Simulation summary

[r²SCAN] Ca2Pt2Cd (Immm): elastic stiffness constant C44 = 22.8 GPa, elastic stiffness constant C55 = 31.4 GPa, elastic stiffness constant C66 = 35.0 GPa
[r2SCAN+rVV10 with HSE06 band edges] TiIr3(100) [Pm-3m]/Tb2O2Te(102) [I4/mmm] interface (remark: this method failed a lab check: a barrier's change between two metals on one substrate; 4f levels left out): n-type Schottky barrier = 0.87 eV, p-type Schottky barrier = 0.90 eV
[GGA-PBEsol] B3N2P (C222), at 1.5 GPa (remark: without LO-TO splitting): maximum zone-center phonon frequency (no LO-TO splitting) = 1095 cm⁻¹
[r2SCAN+rVV10] TaSe2 (C2/m): E_form = -0.88 eV per atom
[HSE] Na2RuO3 (C2/c): computed E_g = 2.14 eV
[AM05] GdFe3(BO3)4 (R32): shear modulus (isotropic average) = 47.3 GPa, tensile modulus (isotropic) = 129 GPa, aggregate Poisson's ratio = 0.368, C11 = 297 GPa, C12 = 179 GPa, C13 = 100 GPa
[optB88-vdW] HfMoFe4 (F-43m), substitutional scandium impurity at the hafnium site, 1 in 4 (remark: doubtful: it includes the strain energy of another functional's geometry): substitution energy E_sub = 0.19 eV
[r²SCAN] KCaP3O9 (P-6c2): highest lattice vibrational frequency = 1336 cm⁻¹, first moment of the normalized phonon density of states = 491 cm⁻¹, Debye temperature from the mean lattice vibrational frequency = 942 K, widest gap in the phonon density of states = 136 cm⁻¹, zero-point vibrational energy = 91.3 meV/atom, heat capacity per unit mass at constant volume and 298 K = 0.724 J/(g K)
[GGA-PBEsol] InAl2NAs2 (I-4m2): C44 = 38.60 GPa, ν_VRH = 0.319, empirical-model Hv = 5.290 GPa, isotropic aggregate V_P = 5.215 km s⁻¹, S-wave velocity of the polycrystalline material = 2.687 km s⁻¹, Θ_D (elastic) = 335.9 K
[r2SCAN with HSE06 band edges] LiInMo3O8 (P3m1), oxygen vacancy defect, site 3d at 0.16 0.84 0.78, in the growth that favours it most: energy of defect formation with the Fermi level at the gap centre = 2.06 eV
[r2SCAN+rVV10 shifted to the HSE06 gap] TlGdSeS (R3m): computed energy difference ΔE (absorption onset minus band gap) = 0.90 eV, direct absorption onset at α = 10 μm⁻¹ = 3.38 eV, direct contribution to the absorption coefficient at 589 nm = 0.0077 per μm, theoretical maximum power conversion efficiency of a 0.5 μm thick solar cell from direct absorption = 5.2 %
[r²SCAN] Nowotny phase Nb5Si3N: volume-normalized absorption cross section of a small nanosphere in water (400–700 nm) = 14 μm²/μm³, volume-normalized absorption cross section of a small nanosphere in water (700–1350 nm) = 4.4 μm²/μm³
[GGA-PBEsol] GaAlB2N4 (Amm2): bulk modulus = 266 GPa
[DD-PBE0] Na2LiIrBr6 (P-3m1): computed E_g = 4.53 eV
[r2SCAN+rVV10] La2SiO5(010) [P21/c] with a TiAl(001) [P4/mmm] overlayer (remark: this method failed a lab check: work of separation): ideal work of separation = 1.61 J/m2
[r2SCAN with HSE06 band edges] Li3Zn2SbO6 (C2/m), interstitial H, in the growth that favours it most: formation energy at the VBM for charge state +1 = -1.73 eV, formation energy at the VBM for charge state -1 = 6.37 eV
[r2SCAN+rVV10] Cs2SnCl6(100) [Fm-3m] with a HfO2(010) [Pbca] overlayer: ideal work of separation = 0.278 J/m2, shortest interatomic distance across the interface = 2.77 Å, interface dipole Δ = 2.27 eV
[r²SCAN] MoNi2Si3 (Pmc21): E_form = -0.45 eV per atom
[r2SCAN shifted to the HSE06 gap] BaIn2O4 (Pnma): refractive index along the a axis at 589 nm = 2.07, b-axis refractive index at 589 nm = 2.10, refractive index n_c at 589 nm = 2.06
[r²SCAN] Mg2PdAu (P4/mmm): Bader volume averaged over Mg sites = 5.6 Å^3, Bader volume averaged over Pd sites = 26.2 Å^3, Bader volume averaged over Au sites = 28.9 Å^3
[r2SCAN+U] RbUO3 (Pm-3m): distance to the convex hull = 0.0 meV/atom, mass per unit volume = 7.57 g/cm3
[r²SCAN] Sr2RhZn3Ge4 (P-4m2): volume-normalized absorption cross section of a small nanosphere in water (400–700 nm) = 20 μm²/μm³, volume-normalized absorption cross section of a small nanosphere in water (700–1350 nm) = 5.8 μm²/μm³
[phonons at Γ and the response to a field (r2SCAN)] Cu2Ga2TeS3 (C2): relative permittivity ε_r (static, AMSET input) = 11.1, effective PO phonon energy ħω_PO = 37 meV
[PBE+D3] gadolinium orthoferrite (GdFeO3): static relative permittivity = 54.8